formula	space group	system	method	remark	result
Zn2Ge2As3P	C2, monoclinic	vanadium on the zinc site, growth conditions giving the lowest defect formation energy	r2SCAN with HSE06 band edges	-	formation energy with Fermi level at valence band top (charge +1) 0.94 eV; formation energy with Fermi level at valence band top (charge 0) 1.69 eV; formation energy with Fermi level at valence band top (charge -1) 3.11 eV; formation energy with Fermi level at valence band top (charge -2) 4.88 eV
O3-NaRhO2	-	point defect Na(i), growth conditions giving the lowest defect formation energy	r2SCAN with HSE06 band edges	further charges may be stable	formation energy with Fermi level at valence band top (charge +1) 1.92 eV; formation energy with Fermi level at valence band top (charge 0) 4.19 eV
Y2Hf2O5Se2	I4/mmm, tetragonal	point defect V(Se), growth conditions giving the lowest defect formation energy	r2SCAN with HSE06 band edges	further charges may be stable	formation energy with Fermi level at valence band top (charge +2) -1.87 eV; formation energy with Fermi level at valence band top (charge +1) -0.40 eV; formation energy with Fermi level at valence band top (charge 0) 1.71 eV
LaGaOS2	Pbcm	Si on Ga's site, in the growth that favours it most	r2SCAN with HSE06 band edges	further charges may be stable	formation energy with Fermi level at valence band top (charge +1) 0.23 eV; formation energy with Fermi level at valence band top (charge -1) 6.37 eV
CaAcAgTe3	P21/m, monoclinic	point defect Sr(Ag), growth conditions giving the lowest defect formation energy	r2SCAN+rVV10 with HSE06 band edges	-	formation energy with Fermi level at valence band top (charge +1) 1.57 eV; formation energy with Fermi level at valence band top (charge 0) 3.02 eV; formation energy with Fermi level at valence band top (charge -1) 4.56 eV
In3AlSb4	P-43m, cubic	point defect Sb(Al), growth conditions giving the lowest defect formation energy	r2SCAN+rVV10 with HSE06 band edges	-	formation energy with Fermi level at valence band top (charge +2) 0.56 eV; formation energy with Fermi level at valence band top (charge +1) 0.85 eV; formation energy with Fermi level at valence band top (charge 0) 1.51 eV; formation energy with Fermi level at valence band top (charge -1) 2.79 eV
orthorhombic barium orthosilicate	Pnma, orthorhombic	point defect C(O), Wyckoff 4c, x = 0.49, y = 0.25, z = 0.58, in the chemical potential limit that most favors the defect	r2SCAN with HSE06 band edges	-	formation energy with Fermi level at valence band top (charge 0) 3.29 eV; formation energy with Fermi level at valence band top (charge -1) 7.00 eV; formation energy with Fermi level at valence band top (charge -2) 11.44 eV
Al2Si2O7	C2/c	interstitial Al, in the growth that favours it most	r2SCAN with HSE06 band edges	further charges may be stable	formation energy with Fermi level at valence band top (charge +3) -8.13 eV; formation energy with Fermi level at valence band top (charge +1) 2.24 eV
MgZn7O8	P3m1	O vacancy, site 1b at 1/3 2/3 0.88, in the growth that favours it most	r2SCAN with HSE06 band edges	further charges may be stable	formation energy with Fermi level at valence band top (charge +2) -2.43 eV; formation energy with Fermi level at valence band top (charge +1) -0.59 eV; formation energy with Fermi level at valence band top (charge 0) 0.79 eV
Mg2Si2AsP3	C2, monoclinic	point defect Nb(Si), growth conditions giving the lowest defect formation energy	r2SCAN with HSE06 band edges	-	formation energy with Fermi level at valence band top (charge +1) 1.51 eV; formation energy with Fermi level at valence band top (charge 0) 2.47 eV; formation energy with Fermi level at valence band top (charge -1) 4.35 eV; formation energy with Fermi level at valence band top (charge -2) 7.20 eV
cubic sodium sulfide	-	point defect F(S), growth conditions giving the lowest defect formation energy	r2SCAN with HSE06 band edges	-	formation energy with Fermi level at valence band top (charge +1) -1.56 eV; formation energy with Fermi level at valence band top (charge 0) 1.37 eV; formation energy with Fermi level at valence band top (charge -1) 5.02 eV
Hf2(CN2)N2	P-3m1, trigonal	point defect V(N), site 2d, (x, y, z) = (1/3, 2/3, 0.61), μi set by the compound's decomposition phases	r2SCAN with HSE06 band edges	further charges may be stable	formation energy with Fermi level at valence band top (charge +3) -1.70 eV; formation energy with Fermi level at valence band top (charge +2) -0.67 eV; formation energy with Fermi level at valence band top (charge +1) 0.82 eV; formation energy with Fermi level at valence band top (charge 0) 3.96 eV; formation energy with Fermi level at valence band top (charge -1) 7.12 eV; formation energy with Fermi level at valence band top (charge -2) 10.60 eV
triclinic CaGe2O5	-	point defect Ca(Ge), 1a site at x = 0, y = 0, z = 0, growth conditions giving the lowest defect formation energy	r2SCAN with HSE06 band edges	-	formation energy with Fermi level at valence band top (charge -1) 6.02 eV; formation energy with Fermi level at valence band top (charge -2) 8.13 eV
Cu3In2GaSe6	C2, monoclinic	point defect F(Se), Wyckoff 4c, x = 0.23, y = 0.38, z = 0.49, in the chemical potential limit that most favors the defect	r2SCAN with HSE06 band edges	further charges may be stable	formation energy with Fermi level at valence band top (charge +1) 0.73 eV; formation energy with Fermi level at valence band top (charge -1) 2.48 eV
LaSb3O9	Cmcm	La vacancy, in the growth that favours it most	r2SCAN with HSE06 band edges	-	formation energy with Fermi level at valence band top (charge +1) 5.87 eV; formation energy with Fermi level at valence band top (charge -1) 7.64 eV; formation energy with Fermi level at valence band top (charge -2) 8.54 eV; formation energy with Fermi level at valence band top (charge -3) 10.06 eV
K4GeSe4	P-43n, cubic	point defect V(Se), 24i, frac. coords. 0.1 0.35 0.61, growth conditions minimizing the defect's E_form	r2SCAN+rVV10 with HSE06 band edges	further charges may be stable	formation energy with Fermi level at valence band top (charge +2) -0.73 eV; formation energy with Fermi level at valence band top (charge +1) -0.20 eV; formation energy with Fermi level at valence band top (charge 0) 0.93 eV
NbRuSb half-Heusler	-	point defect O(Sb), growth conditions giving the lowest defect formation energy	r2SCAN with HSE06 band edges	-	formation energy with Fermi level at valence band top (charge -1) 6.30 eV; formation energy with Fermi level at valence band top (charge -2) 7.50 eV
Cu2MgSiTeSe3	Cm, monoclinic	point defect P(Si), growth conditions giving the lowest defect formation energy	r2SCAN with HSE06 band edges	-	formation energy with Fermi level at valence band top (charge +1) 1.03 eV; formation energy with Fermi level at valence band top (charge 0) 1.95 eV; formation energy with Fermi level at valence band top (charge -1) 3.22 eV; formation energy with Fermi level at valence band top (charge -2) 5.35 eV
maricite-type AgMgVO4	-	point defect v(Mg), chemical potentials set by the host's decomposition products	r2SCAN with HSE06 band edges	further charges may be stable	formation energy with Fermi level at valence band top (charge -1) 3.19 eV; formation energy with Fermi level at valence band top (charge -2) 4.28 eV
lanthanum diselenide	P21/c, monoclinic	point defect Sb(Se), site 4e, (x, y, z) = (0.5, 0.68, 0.38), μ limit with the lowest defect E_form	r2SCAN+rVV10 with HSE06 band edges	further charges may be stable	formation energy with Fermi level at valence band top (charge -1) 1.02 eV
strontium lanthanum gallate	I4mm, tetragonal	point defect Mg(Ga), growth conditions giving the lowest defect formation energy	r2SCAN with HSE06 band edges	further charges may be stable	formation energy with Fermi level at valence band top (charge +1) 1.23 eV; formation energy with Fermi level at valence band top (charge -1) 1.94 eV
SrHg2O2Cl2	P21/c	Li on Sr's site, in equilibrium with the phases into which the crystal would decompose	r2SCAN with HSE06 band edges	further charges may be stable	formation energy with Fermi level at valence band top (charge +1) 2.62 eV; formation energy with Fermi level at valence band top (charge 0) 2.17 eV; formation energy with Fermi level at valence band top (charge -1) 3.19 eV
Sr2Bi2O2S3	C2/m, monoclinic	point defect Sn(Bi), growth conditions giving the lowest defect formation energy	r2SCAN with HSE06 band edges	-	formation energy with Fermi level at valence band top (charge +1) 0.33 eV; formation energy with Fermi level at valence band top (charge -1) 1.95 eV
wolframite indium tantalate	P2/c, monoclinic	point defect Sn(In), growth conditions giving the lowest defect formation energy	r2SCAN with HSE06 band edges	-	formation energy with Fermi level at valence band top (charge +1) -3.35 eV; formation energy with Fermi level at valence band top (charge -1) 5.25 eV